Simulation summary

r²SCAN run on Ga₁₀FeLa₂ in I4/mmm finished: states at the Fermi level per eV per atom of its element (La 5d) = 0.24, states at the Fermi level per eV per atom of its element (La 4f) = 0.10, states at the Fermi level per eV per atom of its element (Fe 3d) = 0.48, states at the Fermi level per eV per atom of its element (Ga 4s) = 0.054, states at the Fermi level per eV per atom of its element (Ga 4p) = 0.13
r²SCAN run on Ca₂Ge₃ in Cmcm finished: states at the Fermi level per eV per atom of its element (Ca 3d) = 0.25, states at the Fermi level per eV per atom of its element (Ge 4s) = 0.072, states at the Fermi level per eV per atom of its element (Ge 4p) = 0.30
r²SCAN run on Ga₂Zn₃Y in Immm finished: states at the Fermi level per eV per atom of its element (Y 4d) = 0.48, states at the Fermi level per eV per atom of its element (Zn 3d) = 0.007, states at the Fermi level per eV per atom of its element (Ga 4s) = 0.037, states at the Fermi level per eV per atom of its element (Ga 4p) = 0.20
r²SCAN run on ZrTiCo2Ir2Zn2 in P-4m2 finished: states at the Fermi level per eV per atom of its element (Zr 4d) = 0.26, states at the Fermi level per eV per atom of its element (Ti 3d) = 0.41, states at the Fermi level per eV per atom of its element (Co 3d) = 0.30, states at the Fermi level per eV per atom of its element (Ir 5d) = 0.14, states at the Fermi level per eV per atom of its element (Zn 3d) = 0.010
r²SCAN run on La3Y2Sc in Cmmm finished: states at the Fermi level per eV per atom of its element (La 5d) = 1.17, states at the Fermi level per eV per atom of its element (La 4f) = 0.13, states at the Fermi level per eV per atom of its element (Y 4d) = 1.08, states at the Fermi level per eV per atom of its element (Sc 3d) = 0.99
r²SCAN run on AgZn4Ga3 in C2/m finished: states at the Fermi level per eV per atom of its element (Ag 4d) = 0.063, states at the Fermi level per eV per atom of its element (Zn 3d) = 0.009, states at the Fermi level per eV per atom of its element (Ga 4s) = 0.090, states at the Fermi level per eV per atom of its element (Ga 4p) = 0.33
r²SCAN run on BaPdCuP2 in I-4m2 finished: states at the Fermi level per eV per atom of its element (Ba 5d) = 0.17, states at the Fermi level per eV per atom of its element (Pd 4d) = 0.28, states at the Fermi level per eV per atom of its element (Cu 3d) = 0.12, states at the Fermi level per eV per atom of its element (P 3p) = 0.32
r²SCAN run on AgMgCr4Se8 in F-43m finished: states at the Fermi level per eV per atom of its element (Ag 4d) = 0.34, states at the Fermi level per eV per atom of its element (Cr 3d) = 0.26, states at the Fermi level per eV per atom of its element (Se 4p) = 0.51
r2SCAN+rVV10 run on AgTeSe₂ in P4/mmm finished: states at the Fermi level per eV per atom of its element (Ag 4d) = 0.21, states at the Fermi level per eV per atom of its element (Te 5s) = 0.036, states at the Fermi level per eV per atom of its element (Te 5p) = 0.51, states at the Fermi level per eV per atom of its element (Se 4p) = 0.51
r²SCAN run on La2Pd4Ge3Sb in P-4m2 finished: states at the Fermi level per eV per atom of its element (Sb 5p) = 0.39
r²SCAN run on PtSr₂P₃ in Fmmm finished: states at the Fermi level per eV per atom of its element (Sr 4d) = 0.21, states at the Fermi level per eV per atom of its element (Pt 5d) = 0.25, states at the Fermi level per eV per atom of its element (P 3p) = 0.38
r²SCAN run on Ga₂NiDy in Cmcm finished: states at the Fermi level per eV per atom of its element (Dy 5d) = 0.55, states at the Fermi level per eV per atom of its element (Ni 3d) = 0.30, states at the Fermi level per eV per atom of its element (Ga 4s) = 0.021, states at the Fermi level per eV per atom of its element (Ga 4p) = 0.24